Computed values

According to r2SCAN, NiThAs2 (space group P4/nmm) has a unit cell volume of 156.2 Å³ and a number of formula units Z of 2.
According to PBEsol, Ga5InAsSb5 (space group Pmm2) has a unit cell volume (Z = 1) of 342.5 Å³ and a volume per atom of 28.54 Å³.
According to LDA, beta-InSe (space group P63/mmc) has a unit cell volume of 227.4 Å³ and a number of formula units Z of 4.
At the r²SCANh level, VMg2O3 (space group P-3m1) shows a cell volume V (Z = 1) of 56.58 Å³.
At the PBE level, AlIn2As3 (space group I-4m2) shows a unit cell volume of 328.7 Å³ and a number of atoms in the cell of 12.
At the HSE06 level, CuCoBa2N2 (space group Pmmm) shows a unit-cell volume (Z = 1) of 117.0 Å³.
According to r2SCAN, Pt2MnLu2 (space group Immm) has a volume of the conventional unit cell of 199.1 Å³ and a number of atoms in the cell of 10.
According to PBEsol, lithium tantalate (space group R-3c) has a conventional cell volume (hexagonal axes, Z = 6) of 317.9 Å³ and a volume per atom of 10.60 Å³.